Calculated properties

| compound | space group | case | method | remark | result |
|---|---|---|---|---|---|
| ordered AlAs₀.₂Sb₀.₈ | No. 44 | P = 2 GPa | DD-r2SCANH | - | theoretical band gap 1.59 eV |
| RhAcPN | No. 129 | - | HSE06 hybrid DFT | - | theoretical band gap 0.00 eV |
| Cd₂TmSbO₆ | No. 146 | - | r2SCAN meta-GGA | 4f levels left out | energy above hull 0.0 meV/atom; density 7.88 g/cm³; formation energy with spin-orbit coupling -2.117 eV/atom |
| Pu₃O₄Te | No. 123 | - | r2SCAN meta-GGA | - | nearest neighbours (Pu–O) 2.28 Å; nearest neighbours (Pu–Te) 3.44 Å |
| LiNbO3-type ZnPbO₃ | - | - | r2SCAN meta-GGA | - | vibrational free energy (50 K) 55 meV/atom; vibrational free energy (100 K) 53 meV/atom; vibrational free energy (200 K) 41 meV/atom; vibrational free energy (298 K) 21 meV/atom; vibrational free energy (600 K) -78 meV/atom; vibrational free energy (1000 K) -267 meV/atom |
| Ni₂ScGe₂ | No. 139 | Hf atom occupying a Sc lattice site (HfSc), on 1 of 5 sublattice sites | PET-OMat-S (machine-learned potential) | - | substitution energy 0.56 eV |
| CsCa(N₃)₃·H₂O | No. 2 | vacant N site (VN), 2i site at (0.04, 0.82, 0.45) | r2SCAN with HSE06 band edges | - | unpaired electrons (charge +1) 0.00; unpaired electrons (charge 0) 1; unpaired electrons (charge -1) 2; unpaired electrons (charge -2) 1 |
| In₂Ir₂B | No. 71 | - | r2SCAN meta-GGA | - | states at the Fermi level 0.29 per eV per atom |
| Ir2AgGa2 | P4/mbm | - | r2SCAN meta-GGA | - | field gradient Vzz (Ag) 7.50 ×10²¹ V/m²; field gradient's asymmetry (Ag) 0.00; field gradient Vzz (Ga) -6.76 ×10²¹ V/m²; field gradient's asymmetry (Ga) 0.63; quadrupole coupling size (Ga) 28.0 MHz; highest NQR line (Ga) 14.9 MHz |
| Cr₂WV | No. 225 | - | DFT (PBEsol) | - | density of states within about 0.2 eV of the Fermi level 0.557 states/eV per atom; mean Fermi velocity 5.185 10⁵ m/s; shear modulus (Hill average) 115.2 GPa; Young's modulus (Hill average) 302.9 GPa; elastic constant C11 495.7 GPa; elastic constant C12 161.7 GPa |
| CeYbP₂O₈ | No. 5 | - | r2SCAN+U | - | field gradient Vzz (P) 1.52 ×10²¹ V/m²; field gradient's asymmetry (P) 0.49 |
| GaCrV₆ | No. 38 | - | r2SCAN meta-GGA | - | states at the Fermi level 1.10 per eV per atom |
| R3̄ Pd₂₀Te₇(112̄0) deposited on C2/m Lu₂Si₂O₇(110) | - | - | r2SCAN+rVV10 with HSE06 band edges | this method failed a lab check: a barrier's change between two metals on one substrate | electron barrier 3.04 eV; hole barrier 3.68 eV |
| In₃Se₄ | No. 166 | -3.6% strain along [11̄00], no Poisson relaxation | r2SCAN+D3(BJ) | - | density of states within about 0.2 eV of the Fermi level 0.154 states/eV per atom; energy relative to the unstrained cell 10.80 meV/atom; uniaxial stress, positive in tension -3.874 GPa |
| In₃Ag₈Sr | No. 160 | - | r2SCAN meta-GGA | - | mean Bader basin volume (Sr) 18.4 Å³; mean Bader basin volume (Ag) 19.9 Å³; mean Bader basin volume (In) 24.0 Å³ |
| terbium tritelluride | No. 63 | - | r2SCAN+rVV10 | - | layer spacing in the crystal 12.86 Å; shortest contact between layers 4.31 Å |